First-principles data

TaNbPt (Fmm2); r²SCAN; unit-cell volume: 202.6 Å³; number of formula units Z: 4
Ti2VIr2CuGa2 (P-4m2); PBEsol; unit-cell volume: 111.0 Å³; number of atoms in the cell: 8
B2CSe (I-42d); PET-OMAD-S (machine-learned potential); unit-cell volume (Z = 4): 155.4 Å³
Mg6PtAu2 (Immm); r²SCAN; unit-cell volume (18 atoms): 382.5 Å³
ZrNbV4 (F-43m); MACE-MPA-0 (machine-learned potential); unit-cell volume (24 atoms): 377.7 Å³
La4SiGeBr4 (P2/m); rev-vdW-DF2; unit-cell volume (10 atoms): 330.9 Å³
Nd2CoAlO6 (P21/m); r²SCAN+U; unit-cell volume: 213.2 Å³; number of formula units Z: 2
Rb3La2NdS6 (C2/m); r²SCAN+rVV10; unit-cell volume (Z = 2): 717.8 Å³
ThV2O7 (P63/mmc); r²SCAN; unit-cell volume (Z = 2): 459.4 Å³; volume per atom: 22.97 Å³
CoSb2 (I4/mcm); MS-B86bl; unit-cell volume (Z = 4): 226.3 Å³; volume per atom: 18.86 Å³
LiSc2Cd4Al (P4/mmm); PBEsol; unit-cell volume (8 atoms): 153.2 Å³
RbCdCl2Br (P4/mmm); PBEsol; unit-cell volume: 146.4 Å³; number of atoms in the cell: 5